Simulation summary

ordered K2AgAuSe1.5S0.5 (Imm2, no. 44); r2SCAN meta-GGA; elastic Debye temperature: 199.5 K
tetragonal ZnSnAs2 (101) on a tetragonal AgInS2 (101) substrate, coincidence cell 2; r2SCAN+rVV10; work of separation: 0.80 J/m²; shortest distance across: 2.33 Å
Mn3Pd2Au6 (C2/m, no. 12); r2SCAN meta-GGA; electrons per atom (filled shells, Mn 3d): 5.5; band centre from the Fermi level (filled shells, Mn 3d): -3.39 eV; electrons per atom (filled shells, Pd 4d): 9.5; band centre from the Fermi level (filled shells, Pd 4d): -2.54 eV; electrons per atom (filled shells, Au 5d): 9.7; band centre from the Fermi level (filled shells, Au 5d): -4.68 eV
interstitial hydrogen atom at the interface of AlAs grown on (001)-oriented GaAs, 1.56×10¹⁴ cm⁻²; r2SCAN meta-GGA (remark: a nearly equal site gives another shift); segregation energy (from the interior of GaAs): -0.07 eV; segregation energy (from the interior of AlAs): 0.02 eV; partition energy (inside AlAs less inside GaAs): -0.09 eV; shift of the band offsets (AlAs less GaAs): -0.09 eV
Ba2Cu2SbO6 (C2/m, no. 12); r2SCAN+U; resistivity times mean free path along worst axis: 796 ×10⁻¹⁶ Ω m²; spin polarisation of current: -100 %
TaMoS3Se (Cm, no. 8), nanosheet, 1L nanosheet; MVS; density of states within about 0.2 eV of the Fermi level: 0.445 states/eV per atom
V3CoNi2Si3 (P3m1, no. 156), neutral Si-on-Ni antisite (next to 1 Si and 7 V), cell size N_atoms = 36; mBEEF; density of states within about 0.4 eV of the Fermi level: 0.684 states/eV per atom
SrZr2N2S2 (Amm2); r2SCAN meta-GGA; volume: 19.6 Å³ per atom
Lu2Fe2O3Se2 (I4/mmm, no. 139); MACE-MPA-0 (machine-learned potential); shear modulus (Hill average): 47.41 GPa; Young's modulus (Hill average): 117.3 GPa; elastic constant C11: 190.8 GPa; elastic constant C12: 59.60 GPa; elastic constant C13: 39.62 GPa; elastic constant C33: 79.45 GPa
Ni7Si (Fm-3m, no. 225); r2SCAN meta-GGA; rms displacement along one axis at 298 K (Ni): 0.065 Å; rms displacement along one axis at 298 K (Si): 0.073 Å
Ta3Sn (Pm-3n), -1.2% biaxial strain in the (001) plane; HSE06 hybrid DFT; density of states within about 0.2 eV of the Fermi level: 0.794 states/eV per atom; energy relative to the unstrained cell: 7.496 meV/atom; mean in-plane stress, positive in tension: -4.973 GPa
Au3InSn (P2_1/m, no. 11); r2SCAN meta-GGA; volume: 21.3 Å³ per atom